At the optB88-vdW level, La4Se7S (space group P1) shows a conventional cell volume (12 atoms) of 309.8 Å³ and a volume per atom of 25.82 Å³.
At the PBE level, LiI3O8 (space group P-4) shows a conventional cell volume of 375.7 Å³ and a number of atoms in the cell of 24.
At the LDA level, Sn2Ge3Si3 (space group Pm) shows a conventional cell volume of 193.0 Å³, a number of formula units Z of 1 and a volume per atom of 24.13 Å³.
At the SevenNet-l3i5 (machine-learned potential) level, potassium dioxodithiomolybdate (K2MoO2S2) (space group C2/c) shows a conventional cell volume (28 atoms) of 697.1 Å³.
According to LDA, Zn5STe4 (space group I-4) has a conventional cell volume (20 atoms) of 507.2 Å³.
At the r2SCAN level, Ag3PSe4 (space group Pmn21) shows a conventional cell volume of 389.6 Å³ and a number of atoms in the cell of 16.
At the r2SCAN level, Si3P4 (space group I-42m) shows a conventional cell volume (Z = 2) of 266.4 Å³.
At the r2SCAN+rVV10 level, Pb4S3Se3Te2 (space group P3m1) shows a conventional cell volume of 332.0 Å³ and a number of atoms in the cell of 12.
At the r2SCAN+rVV10 level, Cu3AuB4Se8 (space group P-4) shows a conventional cell volume of 276.0 Å³, a number of atoms in the cell of 16 and a volume per atom of 17.25 Å³.
At the r2SCAN+rVV10 level, Sr4AsS2Cl (space group I4/mmm) shows a conventional cell volume (16 atoms) of 456.8 Å³.
According to r2SCAN, ScHfAlSi2 (space group Imm2) has a conventional cell volume of 169.5 Å³ and a number of atoms in the cell of 10.
At the PBE level, WSi3C4 (space group P3m1) shows a conventional cell volume (8 atoms) of 90.31 Å³.